First-principles data

Cs2Yb2BiAs (P4mm) by r2SCAN+rVV10 → EFG tensor eigenvalue Vzz for Bi 16.1 ×10²¹ V/m², η of the EFG at Bi 0.00, Bi quadrupolar coupling magnitude 164 MHz, highest-frequency Bi NQR line 27.4 MHz, EFG tensor eigenvalue Vzz for As 2.36 ×10²¹ V/m², η of the EFG at As 0.00
Nb2Mo (I4/mmm, no. 139) by r2SCAN → imaginary part of the interband dielectric function at 0.5 eV 46, imaginary part of the interband dielectric function at 0.75 eV 32, imaginary part of the interband dielectric function at 1 eV 49, imaginary part of the interband dielectric function at 1.25 eV 34, imaginary part of the interband dielectric function at 1.5 eV 26, imaginary part of the interband dielectric function at 2 eV 26